With HSE06, we obtain for monoclinic CaB2O4 [P2_1] a computed energy band gap of 8.39 eV.
Calculations on CaFe2O4-type SrY2O4(100) covered by tetragonal Nb4O5(201) with r2SCAN+rVV10 yield a closest atomic contact across the interface of 1.99 angstrom.
With PBEsol+DMFT, we obtain for rhombohedral Co2CuSi2 [R3m] a largest paramagnetic-state d-shell local moment at long times of 0.117 μ_B, a max. instantaneous d moment of 1.330 μ_B and a quasiparticle mass enhancement factor m*/mb of 1.267.
With r2SCAN, we obtain for a neutral Sc vacancy defect (VSc) (site 2 of 3) in orthorhombic Sc5AsSe4 [Immm] (30-atom simulation cell) an average outward relaxation of the first-neighbor shell around the defect of 0.002 angstrom and a largest displacement magnitude among host-lattice atoms of 0.061 angstrom.
With r2SCAN+rVV10, we obtain for monoclinic Ba3MgTe2S3 [P2_1] a volume per atom of 30.7 Å³/atom.
Calculations on orthorhombic LaNi3Rh2 [Cmmm] with phonons alone in r2SCAN, at 300 K yield a r2SCAN electron mean free path at 300 K, including any spin-orbit correction of 4.2 nm and a resistivity due to phonon scattering at 300 K, calculated with the r2SCAN functional and any correction for spin-orbit interaction of 25.30 μΩ·cm.
Calculations on amorphous In71Ga19Si10 oxide with r2SCAN+rVV10 (remark: a learned potential made the glass; this method failed its lab check; its conductivities tend to be low) yield an Allen–Feldman thermal conductivity κAF at 300 K of 0.732 W/m-K and a thermal diffusivity α at 300 K of 0.297 mm²/s.
With HSE06 + SOC, we obtain for holes in Sr2Pt3O8 [C2/m] a maximum power factor divided by relaxation time at 300 K of 8.3 ×10¹⁰ W/(m K² s), a maximum power factor divided by relaxation time at 600 K of 12 ×10¹⁰ W/(m K² s) and a maximum power factor divided by relaxation time at 900 K of 13 ×10¹⁰ W/(m K² s).
With HSE06, we obtain for monoclinic NaLiTlCl3 [P2_1/m] a computed energy band gap of 5.08 eV.
Calculations on ZrAl2 [P6/mmm] with HSEsol yield a volume per atom of 17.6 Å³/atom.
With HSE06, we obtain for Rb2LiAlBi2 [Ibam] a computed direct gap Eg^dir of 1.18 eV, a computed band-gap energy (incl. SOC) of 0.54 eV and a computed minimum direct band gap with spin-orbit coupling of 0.58 eV.
With an estimate of Ce³⁺'s light (r2SCAN+U ΔSCF and a learned potential's force constants), we obtain for SrAlSiN3 [Cc] an estimated Ce³⁺ Stokes shift of 0.51 eV and an estimated FWHM of each of the two Ce³⁺ emission bands at 300 K of 283 meV.
Calculations on tetragonal Ni3CuAl2 [P4/mmm] with PET-OMat-S (machine-learned potential) yield an elastic tensor component C11 of 169.2 GPa, an elastic tensor component C12 of 172.9 GPa, an elastic tensor component C13 of 141.2 GPa, an elastic tensor component C33 of 222.3 GPa and an elastic tensor component C44 of 110.8 GPa.
With HSE06, we obtain for orthorhombic Ba3Cu2O4Cl2 [Pmma] a largest sphere-integrated Cu moment magnitude of 0.67 μ_B and a largest sphere-integrated O moment magnitude of 0.18 μ_B.
As measured, Cu2ZnSiSe4 (wurtz-stannite, Pmn21) has a band gap of 2.2 eV (indirect, E parallel to c, extrapolated to 0 K). With HSE06, we obtain for tetragonal Cu2ZnSiSe4 [I-4] a computed energy band gap of 1.93 eV.
Calculations on rhombohedral CoNi3Fe4 [R3m] with EAM (force field) yield an elastic tensor component C44 of 43.52 GPa, an isotropic Poisson ratio (VRH) of 0.348, a polycrystalline longitudinal sound velocity of 4.981 km/s, a transverse acoustic velocity vT in polycrystalline form of 2.404 km/s and a Debye temperature ΘD from the average sound velocity of 358.8 K.